crystal  space group  functional  result
CaLaPTe  R3m  hybrid DFT (HSE06)  unit cell volume (hexagonal axes) 359.3 Å³; number of formula units Z 3
BaBiMnFeO5  P4/nmm  r2SCAN+U  unit cell volume (Z = 2) 247.1 Å³; volume per atom 13.73 Å³
Li3CuS2  Ibam  DFT (r2SCAN)  unit cell volume (24 atoms) 384.2 Å³; volume per atom 16.01 Å³
NaLiPt4Al8  R-3m  DFT (r2SCAN)  unit cell volume (hexagonal axes) 1457 Å³; number of atoms in the cell 84
Pb2SSe  I4_1/amd  B3PW91  unit cell volume 450.9 Å³; number of formula units Z 4
Ta2Nb2Ru5Co  P-1  DFT (r2SCAN)  unit cell volume (20 atoms) 300.6 Å³; volume per atom 15.03 Å³
FeOs2VO8  Cmcm  PBE+U  unit cell volume 521.3 Å³; number of atoms in the cell 48
In4B2As3Sb3  P3m1  r2SCAN+SOC  unit cell volume 320.3 Å³; number of formula units Z 1; volume per atom 26.69 Å³
Ac2NiVO6  C2/m  r2SCAN+U  unit cell volume 248.6 Å³; number of atoms in the cell 20
Ca4Fe14O25  R32  r2SCANh  unit cell volume (hexagonal axes) 1468 Å³; number of formula units Z 3
Hf2Ni9Ge  P4/mmm  DFT (PBEsol)  unit cell volume (Z = 1) 143.4 Å³; volume per atom 11.95 Å³
Si2GeSn  P-4m2  DFT (PBEsol)  unit cell volume 96.12 Å³; number of formula units Z 1; volume per atom 24.03 Å³
AlB2-type TiB2  -  DFT (PBEsol)  unit cell volume 25.14 Å³; number of atoms in the cell 3
calcite-type GaBO3  R-3c  DFT (r2SCAN)  unit cell volume (hexagonal axes) 257.1 Å³; number of formula units Z 6
Ba18Y11BiMo6O54  C2/m  DFT (r2SCAN)  unit cell volume (180 atoms) 2790 Å³; volume per atom 15.50 Å³
BeHgZnTe3  Imm2  DFT (LDA)  unit cell volume 326.1 Å³; number of formula units Z 2; volume per atom 27.17 Å³
CsCl-type AuZn  -  DFT (r2SCAN)  unit cell volume 31.24 Å³; number of formula units Z 1
FeCoIrAl  F-43m  DFT (r2SCAN)  unit cell volume 202.9 Å³; number of atoms in the cell 16
CsBiZnF6  P-31c  DFT (r2SCAN)  unit cell volume 375.7 Å³; number of atoms in the cell 18; volume per atom 20.87 Å³
Y3Rh2NiIn3  P-62m  PET-OMat-S (machine-learned potential)  unit cell volume 188.7 Å³; number of formula units Z 1
Cd2SCl2  P-3m1  r2SCAN+rVV10  unit cell volume 113.8 Å³; number of formula units Z 1
BaSr2Pd2  Cmc2_1  r2SCAN+rVV10  unit cell volume 674.4 Å³; number of atoms in the cell 20
beta-MoB  -  optB88-vdW  unit cell volume 84.08 Å³; number of formula units Z 4
LiInSb4  F222  r2SCAN+rVV10  unit cell volume 744.0 Å³; number of atoms in the cell 24
SrLaZnRuO6  Pc  DFT (r2SCAN)  unit cell volume 247.8 Å³; number of atoms in the cell 20
USb  Pm-3m  SevenNet-l3i5 (machine-learned potential)  unit cell volume 51.90 Å³; number of atoms in the cell 2
Zr2Sb  P4/nmm  DFT (PBEsol)  unit cell volume (Z = 2) 131.5 Å³
TlNiO3  Pnma  DFT (r2SCAN)  unit cell volume 212.0 Å³; number of formula units Z 4
Mg2TiGeO6  C2/m  rigid-ion Morse (force field)  unit cell volume (Z = 2) 194.8 Å³
W3Mo3Pt2  P-4m2  EAM (force field)  unit cell volume (8 atoms) 135.3 Å³
wurtzite MgTe  P63mc  DFT (PBE)  unit cell volume 137.5 Å³; number of formula units Z 2
YSn2  Cmcm  DFT (PBEsol)  unit cell volume (12 atoms) 302.1 Å³; volume per atom 25.17 Å³